Calculations on IrMgSb (F-43m) with r2SCAN yield a unit-cell volume of 240.4 Å³ and a number of atoms in the cell of 12.
With PBEsol, we obtain for SrRh2B2 (Fddd) a unit cell volume of 592.0 Å³ and a number of atoms in the cell of 40.
With HSE06, we obtain for CdMg2O3 (Immm) a volume of the unit cell (Z = 2) of 128.0 Å³.
With EAM (force field), we obtain for Ag7Pd2 (P-31m) a unit-cell volume (9 atoms) of 148.1 Å³ and a volume per atom of 16.46 Å³.